{"formula": "Cs2Sr3Ti4O11F2", "sg": "I4/mmm", "xc": "r²SCAN+rVV10", "unit-cell volume (Z = 2) [Å³]": 594.4}
{"formula": "AuPbO2", "sg": "P63/mmc", "xc": "DFT-PBE", "unit-cell volume [Å³]": 152.4, "number of atoms in the cell": 8}
{"formula": "ordered Nb0.4Ta0.6", "sg": "C2/m", "xc": "PET-OMat-S (machine-learned potential)", "unit-cell volume (10 atoms) [Å³]": 183.0}
{"formula": "In4NSb3", "sg": "Pmm2", "xc": "DFT-PBEsol", "unit-cell volume [Å³]": 228.4, "number of atoms in the cell": 8}